formula, symmetry, theory, result
monoclinic Nb2Ta4C3As3, "C2/c, no. 15", r2SCAN, energy above hull (E_hull) 16 meV atom⁻¹; cohesive energy of the solid 7.05 eV atom⁻¹; density of states at the Fermi level 0.30 per eV per atom; bare linear specific-heat coefficient γb 8.4 mJ/(mol K²); density 11.35 g/cc; formation enthalpy with spin-orbit coupling -0.697 eV atom⁻¹
AlCoRhNi, Pmmm, PBEsol+DMFT, coefficient of the T-linear term in the electronic heat capacity 33.136 mJ/(mol K²)